DFT results

- 8H-TaCrBa2O6, for T = 300 K: r2SCAN+U cubic forces at classical thermal displacements percent of harmonic 14, four phonon percent of heat carrying phonons scattering 4, tunnelling percent of conductivity 8
- SnRhCuS4 in Imma, for T = 600 K: DFT (r2SCAN) cubic forces at classical thermal displacements percent of harmonic 22, four phonon percent of heat carrying phonons scattering 15, tunnelling percent of conductivity 7
- Rb2PtCl6 in Fm-3m, at 300 K: r2SCAN+rVV10 cubic forces at classical thermal displacements percent of harmonic 20, four phonon percent of heat carrying phonons scattering 33, tunnelling percent of conductivity 11
- BaMgSn in Pnma, at 600 K: DFT (r2SCAN) cubic forces at classical thermal displacements percent of harmonic 27, four phonon percent of heat carrying phonons scattering 17, tunnelling percent of conductivity 9
- AsSe2 in C2, at 300 K: r2SCAN+rVV10 cubic forces at classical thermal displacements percent of harmonic 17, four phonon percent of heat carrying phonons scattering 16, tunnelling percent of conductivity 11
- CrMn5O8 in C2/m, for T = 600 K: r2SCAN+U cubic forces at classical thermal displacements percent of harmonic 23, four phonon percent of heat carrying phonons scattering 7, tunnelling percent of conductivity 11
- Ca3V2O3S4 in P63, at 300 K: DFT (r2SCAN) cubic forces at classical thermal displacements percent of harmonic 17, four phonon percent of heat carrying phonons scattering 9, tunnelling percent of conductivity 26
- MnCo4S8 in C2/m, for T = 300 K: DFT (r2SCAN) cubic forces at classical thermal displacements percent of harmonic 17, four phonon percent of heat carrying phonons scattering 4, tunnelling percent of conductivity 2